Calculated properties

According to r²SCAN+rVV10, Sn2H2Cl4 (P21/c) (+1% biaxial strain in the (001) plane) has a longest distance from Cl to its first shell of neighbours of 2.357 Å.